compound, space group, functional, result
TaCr4Ga, F-43m, r2SCAN, E above hull 279 meV atom⁻¹; cohesive energy Ec 3.96 eV per atom; density of states at the Fermi level 0.39 per eV per atom; unrenormalized Sommerfeld coefficient γ0 5.58 mJ/(mol K²); crystallographic density Dx 9.74 g/cm³; E_form (SOC) 0.159 eV per atom
Rb3CrCl6, R-3c, r²SCAN+U+rVV10, vibrational entropy at 50 K 63 J/(mol K); vibrational entropy at 100 K 158 J/(mol K); vibrational entropy at 200 K 298 J/(mol K); vibrational entropy at 298 K 390 J/(mol K); vibrational entropy at 600 K 559 J/(mol K); vibrational entropy at 1000 K 686 J/(mol K)
AgCuCoSn, Pmmm, PBEsol+DMFT, electronic heat capacity coefficient 10.104 mJ/(mol K²)
Sc6CoRu5, Immm, r2SCAN, E above hull 6 meV atom⁻¹; cohesive energy Ec 5.55 eV per atom; density of states at the Fermi level 0.64 per eV per atom; unrenormalized Sommerfeld coefficient γ0 18.2 mJ/(mol K²); crystallographic density Dx 7.12 g/cm³